Computed values

## K₂CrSb₂S₆ [C2/m]
r2SCAN+rVV10 results
nearest neighbours (Cr–S): 2.43 Å
nearest neighbours (Sb–S): 2.66 Å
nearest neighbours (K–S): 3.13 Å

## Cs₂Rb₂Sb₂O₅ [Cm]
r2SCAN+rVV10 results
nearest neighbours (Sb–O): 1.91 Å
nearest neighbours (Rb–O): 2.76 Å
nearest neighbours (Cs–O): 3.06 Å

## C₈H₁₀ClN₃O₂ [P-1]
r2SCAN+rVV10 results
nearest neighbours (H–N): 1.02 Å
nearest neighbours (C–H): 1.08 Å
nearest neighbours (C–O): 1.23 Å
nearest neighbours (C–N): 1.32 Å
nearest neighbours (C–C): 1.38 Å
nearest neighbours (H–Cl): 2.12 Å

## KHClF [Ima2]
r²SCAN results
nearest neighbours (H–F): 1.00 Å
nearest neighbours (H–Cl): 1.80 Å
nearest neighbours (K–F): 2.90 Å

## La₆Co₃In [P2₁/m]
r²SCAN results
nearest neighbours (La–Co): 2.59 Å
nearest neighbours (La–In): 3.42 Å

## Sc12Cu6In [Im-3]
r²SCAN results
nearest neighbours (Cu–Cu): 2.36 Å
nearest neighbours (Sc–Cu): 2.51 Å
nearest neighbours (Sc–In): 3.20 Å

## Ti₄Mn₃Fe [P4/mmm]
r²SCAN results
nearest neighbours (Ti–Fe): 2.58 Å
nearest neighbours (Ti–Mn): 2.59 Å

## La₃MgIn [C2/m]
r²SCAN results
nearest neighbours (In–In): 2.94 Å
nearest neighbours (Mg–In): 3.12 Å
nearest neighbours (La–In): 3.34 Å
nearest neighbours (La–La): 3.38 Å

## TlNd(SeO₄)₂ [C2/m]
r²SCAN results
nearest neighbours (Se–O): 1.61 Å
nearest neighbours (Nd–O): 2.33 Å
nearest neighbours (Tl–O): 2.94 Å

## Sc₃Co [P2₁2₁2₁]
r²SCAN results
nearest neighbours (Sc–Co): 2.44 Å

## Ba₂Au₃Ga₄Si [P-4m2]
r²SCAN results
nearest neighbours (Au–Ga): 2.65 Å
nearest neighbours (Ga–Si): 2.66 Å
nearest neighbours (Ba–Ga): 3.49 Å

## C₁₂H₆F₂N₂O₂ [P-1]
r2SCAN+rVV10 results
nearest neighbours (H–N): 1.02 Å
nearest neighbours (C–H): 1.08 Å
nearest neighbours (C–N): 1.16 Å
nearest neighbours (C–F): 1.34 Å
nearest neighbours (C–C): 1.37 Å
nearest neighbours (C–O): 1.38 Å

## Y₆IrS₅ [C2/m]
r²SCAN results
nearest neighbours (Y–Ir): 2.72 Å
nearest neighbours (Y–S): 2.80 Å

## La₂NiGa₄Sn₂ [I4/mmm]
r²SCAN results
nearest neighbours (Ni–Ga): 2.50 Å
nearest neighbours (Ni–Sn): 2.58 Å
nearest neighbours (La–Ga): 3.26 Å

## RhPdZnSn [I-4m2]
r²SCAN results
nearest neighbours (Pd–Zn): 2.73 Å
nearest neighbours (Rh–Sn): 2.73 Å
nearest neighbours (Rh–Zn): 2.73 Å

## Nb₂SiTe₄ [P2/m]
r2SCAN+rVV10 results
nearest neighbours (Nb–Si): 2.72 Å
nearest neighbours (Si–Te): 2.72 Å
nearest neighbours (Nb–Te): 2.88 Å